First-principles data

With r²SCAN+rVV10, we obtain for C24H26Cl2CoN4O16 in P-1 a saturation magnetization of 0.050 T.